{"compound": "monoclinic Ba2CN2Br2", "space_group": "C2/m", "method": "SG4", "volume of the unit cell [Å³]": 362.8, "number of formula units Z": 2}
{"compound": "TiRu2PtAl2", "space_group": "Cmmm", "method": "DFT-HSE06", "volume of the unit cell (Z = 2) [Å³]": 165.3}
{"compound": "monoclinic barium bismuthate", "space_group": "Pm", "method": "DFT-r2SCAN", "volume of the unit cell [Å³]": 498.0, "number of formula units Z": 6}
{"compound": "cubic La4Si3", "space_group": "I-43d", "method": "r²SCAN+rVV10", "volume of the unit cell (28 atoms) [Å³]": 804.7}